DFT results

DFT-r2SCAN run on orthorhombic Co2SiN3 (Cmc21) finished: E_form = -0.4 eV per atom
DFT-r2SCAN run on orthorhombic Fe4RhAl5 (Pmmm) finished: E_form = -0.4 eV per atom
r²SCAN+rVV10 run on Fm-3m HfN(100) on Pm-3m ZrIr3(100) finished: d_min (film–substrate) = 2.32 Å, interfacial contact potential = -2.29 eV
r²SCAN+U run on monoclinic MgCrF4 (C2/c) finished: average Bader volume per Mg atom = 4.6 Å³, average Bader volume per Cr atom = 11.2 Å³, average Bader volume per F atom = 13.8 Å³